Simulation summary

## Sr₂La₂O₅ in No. 166
r2SCAN meta-GGA results
high-frequency dielectric constant ε∞: 3.97
lowest zone-centre optical mode frequency: 68 cm⁻¹
max. Gamma-point phonon frequency (incl. LO/TO splitting): 544 cm⁻¹

## phosphoric acid in No. 14
SCAN results
formation energy per atom: -1.6 eV/atom
expt.: formation enthalpy -1279 kJ/mol (298.15 K)

## HfZrTa2Si2 in I4mm
r2SCAN meta-GGA results
unscreened free-carrier plasma energy ħω_p: 4.31 eV
lowest principal unscreened plasma frequency: 3.67 eV
lowest plasmon energy: 18.84 eV
fraction of incident sunlight absorbed by an opaque specimen: 44 %
daylight transmittance of a 10 nm film: 22 %
hyperbolic bandwidth: 0.00 eV

## K₂NpCl₆ in No. 12
r²SCAN+U results
convex hull distance ΔE_hull: 14 meV per atom
D_calc: 3.10 g/cm3

## CaLaRh5As2 in P4/mmm
r2SCAN meta-GGA results
⟨q_Bader⟩(Ca): 1.46 e
⟨q_Bader⟩(La): 1.40 e
⟨q_Bader⟩(Rh): -0.51 e
⟨q_Bader⟩(As): -0.17 e

## Fe₃Ir in No. 123
r2SCAN meta-GGA results
maximum atomic magnetic moment μ_max: 3.08 Bohr magnetons
μ0M: 2.18 T
magnitude of the spin polarization at the Fermi level: 12 %
energy of the lowest non-ferromagnetic order relative to the ferromagnetic state: 171 meV per magnetic atom

## AgKH₂ in No. 160
DFT-LDA results
lowest zone-center optical phonon frequency (negative if imaginary): -543.9 cm⁻¹
average electronic part of the relative permittivity: 7.410
zero-frequency electronic refractive index (directional average): 2.722

## Sc₂ZrNiCu₂Al₃ in No. 38, +2.25% biaxial strain in the (100) plane, other dimensions held
r2SCAN meta-GGA results
nearest-neighbor distance averaged over all atoms: 2.627 Å
shortest Sc–X distance (X in the first shell): 2.777 Å
longest Sc–X distance (X = first-shell neighbor): 3.073 Å

## CsFe₂Se₃ in No. 63
r²SCAN+rVV10 and HSE06 results
highest longitudinal-optic (LO) polar mode frequency: 313 cm⁻¹

## TaPd6Pt in I4/mmm
r2SCAN meta-GGA results
unscreened free-carrier plasma energy ħω_p: 3.79 eV
lowest principal unscreened plasma frequency: 3.44 eV
lowest plasmon energy: 22.72 eV
localized surface plasmon resonance quality factor −ε1/ε2 at 633 nm: 0.28
fraction of incident sunlight absorbed by an opaque specimen: 35 %
daylight transmittance of a 10 nm film: 16 %

## Y₈Ge₃Se₄S in No. 166
r2SCAN meta-GGA results
ε′(633 nm): 5.5
imaginary permittivity ε″ at 633 nm: 9.0

## AlInGa₂As₃Sb in No. 38, +4.5% biaxial strain in the (001) plane, other dimensions held
PET-MAD-S 1.6 (machine-learned potential) results
lowest zone-center optical phonon frequency (negative if imaginary): 47.47 cm⁻¹